We ran r2SCAN+U shifted to the HSE06 gap on monoclinic Li2CoS2O8 and found that its photon energy at which the direct absorption coefficient reaches 1 μm⁻¹ is 5.42 eV, its calculated absorption edge offset above Eg is 0.43 eV, its photon energy at which the direct absorption coefficient reaches 10 μm⁻¹ is 6.75 eV, its direct contribution to the absorption coefficient at 589 nm is 0.00 per μm and its ideal solar cell efficiency for a 0.5 μm thick absorber with direct absorption only is 0.0 %.
When Cs2Zn(N3)4 (space group Pca21) is calculated with r2SCAN shifted to the HSE06 gap, the photon energy at which the direct absorption coefficient reaches 1 μm⁻¹ is 5.33 eV, the calculated absorption edge offset above Eg is 0.02 eV, the photon energy at which the direct absorption coefficient reaches 10 μm⁻¹ is 5.53 eV, the direct contribution to the absorption coefficient at 589 nm is 0.00 per μm and the ideal solar cell efficiency for a 0.5 μm thick absorber with direct absorption only is 0.0 %.
When GdCrO3 (space group Pnma) is calculated with r2SCAN+U shifted to the HSE06 gap, the photon energy at which the direct absorption coefficient reaches 1 μm⁻¹ is 4.65 eV, the calculated absorption edge offset above Eg is 0.25 eV, the photon energy at which the direct absorption coefficient reaches 10 μm⁻¹ is 5.22 eV, the direct contribution to the absorption coefficient at 589 nm is 0.00 per μm and the ideal solar cell efficiency for a 0.5 μm thick absorber with direct absorption only is 0.0 %.
When PuCaTlBr6 (space group P-31c, no. 163) is calculated with r2SCAN+rVV10 shifted to the HSE06 gap, the photon energy at which the direct absorption coefficient reaches 1 μm⁻¹ is 3.63 eV, the calculated absorption edge offset above Eg is 0.33 eV, the photon energy at which the direct absorption coefficient reaches 10 μm⁻¹ is 5.68 eV, the direct contribution to the absorption coefficient at 589 nm is 0.00 per μm and the ideal solar cell efficiency for a 0.5 μm thick absorber with direct absorption only is 0.4 %.
When C32H36N8O2Tl2 (space group P-1, no. 2) is calculated with r2SCAN+rVV10 shifted to the HSE06 gap, the photon energy at which the direct absorption coefficient reaches 1 μm⁻¹ is 5.42 eV, the calculated absorption edge offset above Eg is 0.01 eV, the photon energy at which the direct absorption coefficient reaches 10 μm⁻¹ is 5.47 eV, the direct contribution to the absorption coefficient at 589 nm is 0.00 per μm and the ideal solar cell efficiency for a 0.5 μm thick absorber with direct absorption only is 0.0 %.
We ran r2SCAN shifted to the HSE06 gap on Ti2HfCaO7 (space group P-1, no. 2) and found that its photon energy at which the direct absorption coefficient reaches 1 μm⁻¹ is 4.68 eV, its calculated absorption edge offset above Eg is 0.05 eV, its photon energy at which the direct absorption coefficient reaches 10 μm⁻¹ is 4.98 eV, its direct contribution to the absorption coefficient at 589 nm is 0.00 per μm and its ideal solar cell efficiency for a 0.5 μm thick absorber with direct absorption only is 0.0 %.
We ran r2SCAN+rVV10 shifted to the HSE06 gap on MnSrBaS3 (space group Cmcm, no. 63) and found that its photon energy at which the direct absorption coefficient reaches 1 μm⁻¹ is 3.37 eV, its calculated absorption edge offset above Eg is 0.59 eV, its photon energy at which the direct absorption coefficient reaches 10 μm⁻¹ is 3.56 eV, its direct contribution to the absorption coefficient at 589 nm is 0.00 per μm and its ideal solar cell efficiency for a 0.5 μm thick absorber with direct absorption only is 1.8 %.
We ran r2SCAN shifted to the HSE06 gap on Ta3ScPb4O13 (space group R3m, no. 160) and found that its photon energy at which the direct absorption coefficient reaches 1 μm⁻¹ is 3.28 eV, its calculated absorption edge offset above Eg is 0.59 eV, its photon energy at which the direct absorption coefficient reaches 10 μm⁻¹ is 4.23 eV, its direct contribution to the absorption coefficient at 589 nm is 0.00 per μm and its ideal solar cell efficiency for a 0.5 μm thick absorber with direct absorption only is 1.8 %.
We ran r2SCAN+rVV10 shifted to the HSE06 gap on Al2TlKCl8 (space group R-3, no. 148) and found that its photon energy at which the direct absorption coefficient reaches 1 μm⁻¹ is 6.61 eV, its calculated absorption edge offset above Eg is 0.06 eV, its photon energy at which the direct absorption coefficient reaches 10 μm⁻¹ is 6.65 eV, its direct contribution to the absorption coefficient at 589 nm is 0.00 per μm and its ideal solar cell efficiency for a 0.5 μm thick absorber with direct absorption only is 0.0 %.
We ran r2SCAN+rVV10 shifted to the HSE06 gap on HfSc2Cs2S6 (space group C2/m, no. 12) and found that its photon energy at which the direct absorption coefficient reaches 1 μm⁻¹ is 3.42 eV, its calculated absorption edge offset above Eg is 0.83 eV, its photon energy at which the direct absorption coefficient reaches 10 μm⁻¹ is 3.48 eV, its direct contribution to the absorption coefficient at 589 nm is 0.00 per μm and its ideal solar cell efficiency for a 0.5 μm thick absorber with direct absorption only is 1.3 %.
We ran r2SCAN shifted to the HSE06 gap on GdOF (space group R-3m) and found that its photon energy at which the direct absorption coefficient reaches 1 μm⁻¹ is 6.39 eV, its calculated absorption edge offset above Eg is 0.01 eV, its photon energy at which the direct absorption coefficient reaches 10 μm⁻¹ is 6.70 eV, its direct contribution to the absorption coefficient at 589 nm is 0.00 per μm and its ideal solar cell efficiency for a 0.5 μm thick absorber with direct absorption only is 0.0 %.
When Zn4B2O7 (space group C2) is calculated with r2SCAN shifted to the HSE06 gap, the photon energy at which the direct absorption coefficient reaches 1 μm⁻¹ is 3.99 eV, the calculated absorption edge offset above Eg is 0.22 eV, the photon energy at which the direct absorption coefficient reaches 10 μm⁻¹ is 5.61 eV, the direct contribution to the absorption coefficient at 589 nm is 0.00 per μm and the ideal solar cell efficiency for a 0.5 μm thick absorber with direct absorption only is 0.0 %.
When CaLaGa3O7 (space group Cmm2) is calculated with r2SCAN shifted to the HSE06 gap, the photon energy at which the direct absorption coefficient reaches 1 μm⁻¹ is 5.07 eV, the calculated absorption edge offset above Eg is 0.05 eV, the photon energy at which the direct absorption coefficient reaches 10 μm⁻¹ is 5.84 eV, the direct contribution to the absorption coefficient at 589 nm is 0.00 per μm and the ideal solar cell efficiency for a 0.5 μm thick absorber with direct absorption only is 0.0 %.
We ran r2SCAN+rVV10 shifted to the HSE06 gap on C6H18Cl4CoN2 (space group P-1, no. 2) and found that its photon energy at which the direct absorption coefficient reaches 1 μm⁻¹ is 4.77 eV, its calculated absorption edge offset above Eg is 0.00 eV, its photon energy at which the direct absorption coefficient reaches 10 μm⁻¹ is 6.74 eV, its direct contribution to the absorption coefficient at 589 nm is 0.00 per μm and its ideal solar cell efficiency for a 0.5 μm thick absorber with direct absorption only is 0.0 %.
When Pb2CrUO6 (space group C2/m) is calculated with r2SCAN+U shifted to the HSE06 gap, the photon energy at which the direct absorption coefficient reaches 1 μm⁻¹ is 3.22 eV, the calculated absorption edge offset above Eg is 0.36 eV, the photon energy at which the direct absorption coefficient reaches 10 μm⁻¹ is 3.93 eV, the direct contribution to the absorption coefficient at 589 nm is 0.00 per μm and the ideal solar cell efficiency for a 0.5 μm thick absorber with direct absorption only is 2.7 %.
We ran r2SCAN+rVV10 shifted to the HSE06 gap on Al2EuSe4 (space group Cccm, no. 66) and found that its photon energy at which the direct absorption coefficient reaches 1 μm⁻¹ is 3.21 eV, its calculated absorption edge offset above Eg is 0.12 eV, its photon energy at which the direct absorption coefficient reaches 10 μm⁻¹ is 6.19 eV, its direct contribution to the absorption coefficient at 589 nm is 0.00 per μm and its ideal solar cell efficiency for a 0.5 μm thick absorber with direct absorption only is 2.6 %.
We ran r2SCAN+rVV10 shifted to the HSE06 gap on C16H13NO3S (space group P-1, no. 2) and found that its photon energy at which the direct absorption coefficient reaches 1 μm⁻¹ is 4.05 eV, its calculated absorption edge offset above Eg is 0.07 eV, its photon energy at which the direct absorption coefficient reaches 10 μm⁻¹ is 4.15 eV, its direct contribution to the absorption coefficient at 589 nm is 0.00 per μm and its ideal solar cell efficiency for a 0.5 μm thick absorber with direct absorption only is 0.0 %.
When La2InRhO6 (space group P21/c) is calculated with r2SCAN shifted to the HSE06 gap, the photon energy at which the direct absorption coefficient reaches 1 μm⁻¹ is 3.46 eV, the calculated absorption edge offset above Eg is 0.37 eV, the photon energy at which the direct absorption coefficient reaches 10 μm⁻¹ is 3.66 eV, the direct contribution to the absorption coefficient at 589 nm is 0.00 per μm and the ideal solar cell efficiency for a 0.5 μm thick absorber with direct absorption only is 1.7 %.
When C2H8N10O2 (space group P21/c, no. 14) is calculated with r2SCAN+rVV10 shifted to the HSE06 gap, the photon energy at which the direct absorption coefficient reaches 1 μm⁻¹ is 4.58 eV, the calculated absorption edge offset above Eg is 0.29 eV, the photon energy at which the direct absorption coefficient reaches 10 μm⁻¹ is 4.58 eV, the direct contribution to the absorption coefficient at 589 nm is 0.00 per μm and the ideal solar cell efficiency for a 0.5 μm thick absorber with direct absorption only is 0.0 %.
We ran r2SCAN+rVV10 shifted to the HSE06 gap on ZrAg2Rb2Se2S2 (space group C2, no. 5) and found that its photon energy at which the direct absorption coefficient reaches 1 μm⁻¹ is 3.20 eV, its calculated absorption edge offset above Eg is 0.44 eV, its photon energy at which the direct absorption coefficient reaches 10 μm⁻¹ is 3.56 eV, its direct contribution to the absorption coefficient at 589 nm is 0.00 per μm and its ideal solar cell efficiency for a 0.5 μm thick absorber with direct absorption only is 2.3 %.
When AlBeY2BO7 (space group P21, no. 4) is calculated with r2SCAN shifted to the HSE06 gap, the photon energy at which the direct absorption coefficient reaches 1 μm⁻¹ is 6.94 eV, the calculated absorption edge offset above Eg is 0.08 eV, the photon energy at which the direct absorption coefficient reaches 10 μm⁻¹ is 7.56 eV, the direct contribution to the absorption coefficient at 589 nm is 0.00 per μm and the ideal solar cell efficiency for a 0.5 μm thick absorber with direct absorption only is 0.0 %.
When Ga2CaI6 (space group R3, no. 146) is calculated with r2SCAN+rVV10 shifted to the HSE06 gap, the photon energy at which the direct absorption coefficient reaches 1 μm⁻¹ is 3.44 eV, the calculated absorption edge offset above Eg is 0.12 eV, the photon energy at which the direct absorption coefficient reaches 10 μm⁻¹ is 3.46 eV, the direct contribution to the absorption coefficient at 589 nm is 0.00 per μm and the ideal solar cell efficiency for a 0.5 μm thick absorber with direct absorption only is 1.5 %.
We ran r2SCAN shifted to the HSE06 gap on Cs3Rb3Zn2O5 (space group Cm) and found that its photon energy at which the direct absorption coefficient reaches 1 μm⁻¹ is 3.09 eV, its calculated absorption edge offset above Eg is 0.13 eV, its photon energy at which the direct absorption coefficient reaches 10 μm⁻¹ is 4.11 eV, its direct contribution to the absorption coefficient at 589 nm is 0.00 per μm and its ideal solar cell efficiency for a 0.5 μm thick absorber with direct absorption only is 3.4 %.
When Zn2SrCs3F9 (space group P-3m1, no. 164) is calculated with r2SCAN shifted to the HSE06 gap, the photon energy at which the direct absorption coefficient reaches 1 μm⁻¹ is 7.82 eV, the calculated absorption edge offset above Eg is 0.53 eV, the photon energy at which the direct absorption coefficient reaches 10 μm⁻¹ is 8.56 eV, the direct contribution to the absorption coefficient at 589 nm is 0.00 per μm and the ideal solar cell efficiency for a 0.5 μm thick absorber with direct absorption only is 0.0 %.
We ran r2SCAN+U shifted to the HSE06 gap on CrMnF4 (space group P21/c, no. 14) and found that its photon energy at which the direct absorption coefficient reaches 1 μm⁻¹ is 3.88 eV, its calculated absorption edge offset above Eg is 0.28 eV, its photon energy at which the direct absorption coefficient reaches 10 μm⁻¹ is 6.05 eV, its direct contribution to the absorption coefficient at 589 nm is 0.00 per μm and its ideal solar cell efficiency for a 0.5 μm thick absorber with direct absorption only is 0.2 %.
When Th2O8As2 (space group Cm, no. 8) is calculated with r2SCAN shifted to the HSE06 gap, the photon energy at which the direct absorption coefficient reaches 1 μm⁻¹ is 4.89 eV, the calculated absorption edge offset above Eg is 0.17 eV, the photon energy at which the direct absorption coefficient reaches 10 μm⁻¹ is 4.98 eV, the direct contribution to the absorption coefficient at 589 nm is 0.00 per μm and the ideal solar cell efficiency for a 0.5 μm thick absorber with direct absorption only is 0.0 %.
When TaO5As (space group P4/n, no. 85) is calculated with r2SCAN shifted to the HSE06 gap, the photon energy at which the direct absorption coefficient reaches 1 μm⁻¹ is 5.87 eV, the calculated absorption edge offset above Eg is 0.49 eV, the photon energy at which the direct absorption coefficient reaches 10 μm⁻¹ is 6.28 eV, the direct contribution to the absorption coefficient at 589 nm is 0.00 per μm and the ideal solar cell efficiency for a 0.5 μm thick absorber with direct absorption only is 0.0 %.
When AlF3 (space group Cmmm, no. 65) is calculated with r2SCAN shifted to the HSE06 gap, the photon energy at which the direct absorption coefficient reaches 1 μm⁻¹ is 10.57 eV, the calculated absorption edge offset above Eg is 0.51 eV, the photon energy at which the direct absorption coefficient reaches 10 μm⁻¹ is 11.28 eV, the direct contribution to the absorption coefficient at 589 nm is 0.00 per μm and the ideal solar cell efficiency for a 0.5 μm thick absorber with direct absorption only is 0.0 %.
When PbK6F8 (space group R-3, no. 148) is calculated with r2SCAN shifted to the HSE06 gap + SOC, the photon energy at which the direct absorption coefficient reaches 1 μm⁻¹ is 5.84 eV, the calculated absorption edge offset above Eg is 0.02 eV, the photon energy at which the direct absorption coefficient reaches 10 μm⁻¹ is 5.84 eV, the direct contribution to the absorption coefficient at 589 nm is 0.00 per μm and the ideal solar cell efficiency for a 0.5 μm thick absorber with direct absorption only is 0.0 %.
When Cs3Tl(SeO3)2 (space group P-3m1) is calculated with r2SCAN shifted to the HSE06 gap, the photon energy at which the direct absorption coefficient reaches 1 μm⁻¹ is 4.04 eV, the calculated absorption edge offset above Eg is 0.02 eV, the photon energy at which the direct absorption coefficient reaches 10 μm⁻¹ is 4.65 eV, the direct contribution to the absorption coefficient at 589 nm is 0.00 per μm and the ideal solar cell efficiency for a 0.5 μm thick absorber with direct absorption only is 0.0 %.
When YTaO8Te2 (space group Cmce, no. 64) is calculated with r2SCAN shifted to the HSE06 gap, the photon energy at which the direct absorption coefficient reaches 1 μm⁻¹ is 4.96 eV, the calculated absorption edge offset above Eg is 0.69 eV, the photon energy at which the direct absorption coefficient reaches 10 μm⁻¹ is 5.28 eV, the direct contribution to the absorption coefficient at 589 nm is 0.00 per μm and the ideal solar cell efficiency for a 0.5 μm thick absorber with direct absorption only is 0.0 %.
We ran r2SCAN shifted to the HSE06 gap on CuBaTe2O7 (space group Ama2, no. 40) and found that its photon energy at which the direct absorption coefficient reaches 1 μm⁻¹ is 3.75 eV, its calculated absorption edge offset above Eg is 0.10 eV, its photon energy at which the direct absorption coefficient reaches 10 μm⁻¹ is 3.79 eV, its direct contribution to the absorption coefficient at 589 nm is 0.00 per μm and its ideal solar cell efficiency for a 0.5 μm thick absorber with direct absorption only is 0.4 %.